DFT results

compound & space group & functional & result \\
\hline
Zr3Zn2 & P4/mmm & r2SCAN meta-GGA & absorptive part of the interband relative permittivity at 0.5 eV 53; absorptive part of the interband relative permittivity at 0.75 eV 54; absorptive part of the interband relative permittivity at 1 eV 31; absorptive part of the interband relative permittivity at 1.25 eV 26; absorptive part of the interband relative permittivity at 1.5 eV 25; absorptive part of the interband relative permittivity at 2 eV 25 \\
Ti2FeCo & Fm-3m & r2SCAN meta-GGA & absorptive part of the interband relative permittivity at 0.5 eV 25; absorptive part of the interband relative permittivity at 0.75 eV 13; absorptive part of the interband relative permittivity at 1 eV 16; absorptive part of the interband relative permittivity at 1.25 eV 18; absorptive part of the interband relative permittivity at 1.5 eV 22; absorptive part of the interband relative permittivity at 2 eV 28 \\
Ba$_{2}$La$_{4}$As$_{3}$O$_{2}$ & I4/mmm & r²SCAN+rVV10 & absorptive part of the interband relative permittivity at 3 eV 9.5; absorptive part of the interband relative permittivity at 5 eV 8.1 \\
Li$_{3}$In$_{2}$ & R$\bar{3}$m & r2SCAN meta-GGA & absorptive part of the interband relative permittivity at 3 eV 20; absorptive part of the interband relative permittivity at 5 eV 2.9 \\
LaTi$_{4}$N$_{6}$ & Cmcm & r2SCAN meta-GGA & absorptive part of the interband relative permittivity at 0.5 eV 12; absorptive part of the interband relative permittivity at 0.75 eV 18; absorptive part of the interband relative permittivity at 1 eV 8.0; absorptive part of the interband relative permittivity at 1.25 eV 3.1; absorptive part of the interband relative permittivity at 1.5 eV 1.7; absorptive part of the interband relative permittivity at 2 eV 2.6 \\
Sc$_{5}$Mg$_{2}$RhPt$_{2}$ & P4/mbm & r2SCAN meta-GGA & absorptive part of the interband relative permittivity at 3 eV 10; absorptive part of the interband relative permittivity at 5 eV 9.5 \\
LaYNb & P4/nmm & r2SCAN meta-GGA & absorptive part of the interband relative permittivity at 3 eV 13; absorptive part of the interband relative permittivity at 5 eV 5.2 \\
LaAu8Bi3 & R3m & r2SCAN meta-GGA & absorptive part of the interband relative permittivity at 3 eV 16; absorptive part of the interband relative permittivity at 5 eV 7.4 \\
MgIr$_{2}$Ga$_{3}$ & Cmmm & r2SCAN meta-GGA & absorptive part of the interband relative permittivity at 3 eV 4.8; absorptive part of the interband relative permittivity at 5 eV 12 \\
CaLa$_{2}$Cu & P4mm & r2SCAN meta-GGA & absorptive part of the interband relative permittivity at 0.5 eV 76; absorptive part of the interband relative permittivity at 0.75 eV 49; absorptive part of the interband relative permittivity at 1 eV 40; absorptive part of the interband relative permittivity at 1.25 eV 34; absorptive part of the interband relative permittivity at 1.5 eV 25; absorptive part of the interband relative permittivity at 2 eV 17 \\
La$_{2}$NiGe & Pnma & r2SCAN meta-GGA & absorptive part of the interband relative permittivity at 3 eV 12; absorptive part of the interband relative permittivity at 5 eV 8.4 \\
Cu$_{3}$Rh$_{3}$Se$_{8}$ & R$\bar{3}$m & r2SCAN meta-GGA & absorptive part of the interband relative permittivity at 3 eV 10; absorptive part of the interband relative permittivity at 5 eV 4.3 \\
BaPd$_{4}$Ga$_{4}$ & I4/m & r2SCAN meta-GGA & absorptive part of the interband relative permittivity at 0.5 eV 67; absorptive part of the interband relative permittivity at 0.75 eV 61; absorptive part of the interband relative permittivity at 1 eV 41; absorptive part of the interband relative permittivity at 1.25 eV 25; absorptive part of the interband relative permittivity at 1.5 eV 17; absorptive part of the interband relative permittivity at 2 eV 13 \\
CaScGa$_{2}$ & P4/mmm & r2SCAN meta-GGA & absorptive part of the interband relative permittivity at 3 eV 13; absorptive part of the interband relative permittivity at 5 eV 6.1 \\
Ni$_{4}$SnAs$_{3}$ & Imm2 & r2SCAN meta-GGA & absorptive part of the interband relative permittivity at 3 eV 11; absorptive part of the interband relative permittivity at 5 eV 10 \\
SrAgGe2 & P21/m & r2SCAN meta-GGA & absorptive part of the interband relative permittivity at 3 eV 17; absorptive part of the interband relative permittivity at 5 eV 7.1 \\
Mg3Au2Ga & P4/mmm & r2SCAN meta-GGA & absorptive part of the interband relative permittivity at 3 eV 4.9; absorptive part of the interband relative permittivity at 5 eV 2.5 \\
Sn$_{2}$Te$_{2}$Se & R$\bar{3}$m & r²SCAN+rVV10 & absorptive part of the interband relative permittivity at 0.5 eV 46; absorptive part of the interband relative permittivity at 0.75 eV 22; absorptive part of the interband relative permittivity at 1 eV 14; absorptive part of the interband relative permittivity at 1.25 eV 11; absorptive part of the interband relative permittivity at 1.5 eV 12; absorptive part of the interband relative permittivity at 2 eV 17 \\
Sr$_{2}$Cu$_{3}$ZnGe$_{4}$ & P$\bar{4}$m2 & r2SCAN meta-GGA & absorptive part of the interband relative permittivity at 3 eV 12; absorptive part of the interband relative permittivity at 5 eV 7.8 \\
Y$_{3}$Bi$_{2}$Te & Immm & r²SCAN+rVV10 & absorptive part of the interband relative permittivity at 0.5 eV 1.4; absorptive part of the interband relative permittivity at 0.75 eV 0.43; absorptive part of the interband relative permittivity at 1 eV 0.81; absorptive part of the interband relative permittivity at 1.25 eV 3.2; absorptive part of the interband relative permittivity at 1.5 eV 4.6; absorptive part of the interband relative permittivity at 2 eV 8.2 \\
VMn2Co & P4/mmm & r2SCAN meta-GGA & absorptive part of the interband relative permittivity at 3 eV 26; absorptive part of the interband relative permittivity at 5 eV 7.9 \\
LaMgZn$_{4}$ & P6/mmm & r2SCAN meta-GGA & absorptive part of the interband relative permittivity at 3 eV 11; absorptive part of the interband relative permittivity at 5 eV 7.0 \\
CuPt$_{2}$RhO$_{6}$ & Cmmm & r²SCAN+U & absorptive part of the interband relative permittivity at 0.5 eV 1.9; absorptive part of the interband relative permittivity at 0.75 eV 1.4; absorptive part of the interband relative permittivity at 1 eV 2.1; absorptive part of the interband relative permittivity at 1.25 eV 5.7; absorptive part of the interband relative permittivity at 1.5 eV 6.7; absorptive part of the interband relative permittivity at 2 eV 6.6 \\
Sc$_{6}$WBi$_{2}$ & P$\bar{6}$2m & r2SCAN meta-GGA & absorptive part of the interband relative permittivity at 3 eV 15; absorptive part of the interband relative permittivity at 5 eV 8.4 \\